Calculated properties

orthorhombic InCr2Sc6 (Immm, No. 71) was studied in DFT-PBE, where its unit cell volume equals 776.5 Å³ and its number of formula units Z equals 4.
Within PET-MAD-S 1.6 (machine-learned potential), trigonal Al2InP3 (P3m1, No. 156) is found to have a unit cell volume (12 atoms) of 266.4 Å³.
orthorhombic tridymite (SiO2) (C222_1, No. 20) was studied in MACE-MPA-0+D3(BJ) (machine-learned potential), where its unit cell volume (Z = 8) equals 354.5 Å³ and its volume per atom equals 14.77 Å³.
tetragonal TiMnO4 (I4_1md, No. 109) was studied in DFT-r2SCAN, where its unit cell volume equals 235.2 Å³ and its number of formula units Z equals 4.
fcc Cr was studied in SevenNet-0 (machine-learned potential), where its unit cell volume equals 47.61 Å³ and its number of atoms in the cell equals 4.
Within LAK, trigonal Ce2O3 (P-3m1, No. 164) is found to have a unit cell volume of 81.70 Å³ and a number of formula units Z of 1.
Within optPBE-vdW, orthorhombic Au3Pt2Ba (Cmmm, No. 65) is found to have a unit cell volume (12 atoms) of 260.4 Å³.
InGaMgO4 (R3m) was studied in DFT (LDA), where its unit cell volume (hexagonal axes) equals 236.3 Å³ and its number of formula units Z equals 3.
cubic Al4N3P (P-43m, No. 215) was studied in MS0, where its unit cell volume equals 100.9 Å³, its number of atoms in the cell equals 8 and its volume per atom equals 12.61 Å³.
Within r2SCAN+rVV10, orthorhombic AlY3Se6 (Cmc2_1, No. 36) is found to have a unit cell volume (40 atoms) of 1030 Å³ and a volume per atom of 25.76 Å³.
cubic Zn5Ni8Hf3 (Pm-3m, No. 221) was studied in DFT-PBEsol, where its unit cell volume (Z = 1) equals 207.2 Å³.
Within DFT-HSE06, tetragonal InRhIrTa (I-4m2, No. 119) is found to have a unit cell volume (8 atoms) of 127.7 Å³.